We ran r²SCAN on nickel silicide (Ni5Si) (Cmmm, orthorhombic) and found that its saturation magnetic polarisation J_s is 0.35 T and its spin polarization ratio at the Fermi level is -53 %.

We ran r²SCAN on rubidium mercury actinium fluoride (Rb2HgAcF8) (P-1, triclinic) and found that its saturation magnetic polarisation J_s is 0.052 T.

When yttrium cobalt germanide (Y2CoGe) (Amm2, orthorhombic) is calculated with r²SCAN, the saturation magnetic polarisation J_s is 0.12 T and the spin polarization ratio at the Fermi level is -52 %.

We ran r²SCAN on intermetallic Co3Ni12Cu (P4/mmm, tetragonal) and found that its saturation magnetic polarisation J_s is 0.98 T and its spin polarization ratio at the Fermi level is -68 %.

When Fe2Pt (P63/mmc) is calculated with r²SCAN, the saturation magnetic polarisation J_s is 1.78 T and the spin polarization ratio at the Fermi level is -52 %.

When aluminum chromium vanadium sulfide (AlCr2VS6) (R3, rhombohedral) is calculated with r²SCAN, the saturation magnetic polarisation J_s is 0.54 T.

We ran r2SCAN+rVV10 on sodium lanthanum bromide (Na4La2Br9) (P-3c1, trigonal) and found that its saturation magnetic polarisation J_s is 0.024 T.

When cesium uranium fluoride (Cs5U2F12) (C2/m, monoclinic) is calculated with r2SCAN+U, the saturation magnetic polarisation J_s is 0.14 T and the spin polarization ratio at the Fermi level is 100 %.

We ran r²SCAN on intermetallic Fe5Pt (Cmmm, orthorhombic) and found that its saturation magnetic polarisation J_s is 2.27 T and its spin polarization ratio at the Fermi level is -42 %.

We ran r²SCAN on intermetallic CoRh4ZnGa2 (P4/mmm, tetragonal) and found that its saturation magnetic polarisation J_s is 0.36 T and its spin polarization ratio at the Fermi level is -33 %.

When copper manganese telluride (CuMnTe3) (P-1, triclinic) is calculated with r²SCAN, the saturation magnetic polarisation J_s is 0.28 T and the spin polarization ratio at the Fermi level is -1 %.

We ran r2SCAN+U on sodium neptunium chloride (Na3NpCl6) (R-3, rhombohedral) and found that its saturation magnetic polarisation J_s is 0.17 T.

We ran r2SCAN+U on KMgNpCl6 (P-31c) and found that its saturation magnetic polarisation J_s is 0.17 T.

We ran r²SCAN on intermetallic Ti5ZnIn4 (P4/mmm, tetragonal) and found that its saturation magnetic polarisation J_s is 0.085 T and its spin polarization ratio at the Fermi level is 16 %.

We ran r²SCAN on intermetallic Pd6CuAg (P4/mmm, tetragonal) and found that its saturation magnetic polarisation J_s is 0.055 T and its spin polarization ratio at the Fermi level is -7 %.

When Ni5Pt2Sb (Fmmm) is calculated with r²SCAN, the saturation magnetic polarisation J_s is 0.30 T and the spin polarization ratio at the Fermi level is -62 %.